Calculated properties

| crystal | space group | system | method | remark | result |
|---|---|---|---|---|---|
| AgBiSCl$_{2}$ | Cmcm | Cl on the S site | r²SCAN with HSE06 band edges | further charges may be stable | trap level E$_{t}$ − E$_{v}$ (-/+) 1.71 eV; trap depth E$_{c}$ − E$_{t}$ (-/+) 0.25 eV |
| ordered Hg$_{0.25}$Cd$_{0.75}$Se | Pmn2$_{1}$ | In atom occupying a Cd lattice site, Wyckoff position 4b at (0.25, 0.67, 0.0) | r²SCAN+rVV10 with HSE06 band edges | - | trap level E$_{t}$ − E$_{v}$ (0/+) 1.13 eV; trap depth E$_{c}$ − E$_{t}$ (0/+) 0.01 eV |
| rock-salt MgO | - | defect pair of a B atom occupying a Mg lattice site and a Sc atom occupying a Mg lattice site | DFT-r2SCAN | B_Mg–Sc_Mg(-2) has rearranged away from the named sites | trap level E$_{t}$ − E$_{v}$ (2-/-) 5.60 eV |
| Ag$_{2}$MgSnS$_{4}$ | P$\bar{4}$2m | Sb atom occupying a Sn lattice site | r²SCAN with HSE06 band edges | - | trap level E$_{t}$ − E$_{v}$ (0/+) 0.92 eV; trap depth E$_{c}$ − E$_{t}$ (0/+) 0.68 eV; trap level E$_{t}$ − E$_{v}$ (-/0) 1.33 eV; trap depth E$_{c}$ − E$_{t}$ (-/0) 0.26 eV |